DFT results

- rhombohedral LaYSbP in R3m: HSE06 unit-cell volume (hexagonal axes, Z = 3) 341.2 Å³, volume per atom 28.44 Å³